Calculated properties

Q: What does r²SCAN+U+rVV10 give for monoclinic WRb₂Br₄Cl₂ in C2/m, monoclinic?
A: The volume per atom is 30.5 A^3/atom.

Task: estimate the r2SCAN meta-GGA result for orthorhombic Er₂EuS₄ in Pnma, orthorhombic.
Answer: volume per atom 23.5 A^3/atom